Calculated properties

1. Ti₂Ta₃C₃N₂ in Immm: r2SCAN meta-GGA conventional cell volume 210.4 Å³, number of atoms in the cell 20
2. FeBr₃ in R-3: DFT-LDA unit cell volume (hexagonal axes, 24 atoms) 591.2 Å³
3. CaMn₂O₈ in P-3m1: r2SCAN+rVV10 conventional cell volume (11 atoms) 154.2 Å³, volume per atom 14.02 Å³
4. Ru₂Ni₇PtPd₂ in I4mm: DFT (PBEsol) unit cell volume (Z = 2) 288.7 Å³, volume per atom 12.03 Å³
5. KNi₄Se₃ in P4/mmm: r2SCAN+rVV10 unit cell volume (Z = 1) 138.7 Å³, volume per atom 17.34 Å³
6. NbWAl in I4mm: DFT-LDA unit cell volume (6 atoms) 96.13 Å³
7. Pd2CuSn in Pmmn: r2SCAN meta-GGA volume of the conventional unit cell (8 atoms) 123.2 Å³
8. Ag₂CuPSe₄ in C2: r2SCAN meta-GGA unit cell volume (Z = 2) 372.7 Å³